First-principles data

| crystal | space group | theory | result |
|---|---|---|---|
| barium copper oxide BaCu3O4 | Cmmm, #65 | r²SCAN+U+rVV10 | magnetic moment 0.00 μB/formula unit |
| Ag3B5O9 | P212121 | r2SCAN | magnetic moment 0.00 μB per formula unit |
| rock-salt lanthanum arsenide | Fm-3m, #225 | HSE06 | total spin moment 0.00 μB per formula unit |
| strontium iodide (SrI2) | Pbca, #61 | HSEsol | magnetic moment 0.00 μB per formula unit |